{"formula": "Cr2Zr", "sg": "#63", "experimental value": "Cr2Zr (C15, Fd-3m): bulk modulus = 162 GPa", "xc": "r2SCAN", "log moment slope with log volume": 2.02, "hydrostatic bulk modulus [GPa]": 81.8}